Simulation summary

Task: estimate the r2SCAN meta-GGA result for LaFeSi2 (space group Cmcm).
Answer: conventional cell volume 297.6 Å³ and number of formula units Z 4

Task: estimate the GGA-PBE result for AuInSn2 (space group P-3m1).
Answer: conventional cell volume (Z = 1) 109.4 Å³

Task: estimate the r2SCAN meta-GGA result for LuMg2 (space group Cmcm).
Answer: conventional cell volume 887.0 Å³ and number of formula units Z 12

Q: What does SOGGA give for WCu2Ni (space group P4/mmm)?
A: The conventional cell volume (Z = 1) is 49.24 Å³ and the volume per atom is 12.31 Å³.